According to PET-MAD-S 1.6 (machine-learned potential), YAgMg (space group #194) has a unit-cell volume (6 atoms) of 139.0 Å³.
According to N12, Hg5PbS3Se3 (space group P3m1) has a unit-cell volume (Z = 1) of 347.4 Å³ and a volume per atom of 28.95 Å³.
According to r2SCAN+rVV10, Cs$_{2}$AgBSe$_{4}$ (space group #5) has a unit-cell volume of 1033 Å³ and a number of atoms in the cell of 32.
At the DFT-PBE level, V$_{4}$Ni$_{3}$P$_{8}$ (space group #115) shows a cell volume V of 192.2 Å³ and a number of formula units Z of 1.
According to DFT-PBEsol, TiNbAl$_{2}$ (space group #139) has a cell volume V (Z = 2) of 128.1 Å³ and a volume per atom of 16.02 Å³.
At the DFT-r2SCAN level, bismuth sulfide (Bi$_{2}$S$_{3}$) (space group #167) shows a conventional cell volume (hexagonal axes, Z = 6) of 834.6 Å³ and a volume per atom of 27.82 Å³.
According to DFT-r2SCAN, discandium carbide (Sc$_{2}$C) (space group #162) has a unit cell volume (9 atoms) of 151.2 Å³.
According to PET-OMat-S (machine-learned potential), VSi2C3 (space group P3m1) has a volume of the conventional unit cell (6 atoms) of 65.25 Å³ and a volume per atom of 10.88 Å³.
At the DFT-r2SCAN level, Cs2AgGaF6 (space group No. 225) shows a unit cell volume of 679.9 Å³ and a number of atoms in the cell of 40.
According to AM05, GaAlP2 (space group I-42d) has a unit cell volume of 325.4 Å³ and a number of atoms in the cell of 16.
According to DFT-HSE06, WNi$_{2}$ (space group #12) has a unit-cell volume (12 atoms) of 145.3 Å³ and a volume per atom of 12.11 Å³.
According to r2SCAN+rVV10, SrV2F12 (space group P-4m2) has a cell volume V of 219.3 Å³ and a number of formula units Z of 1.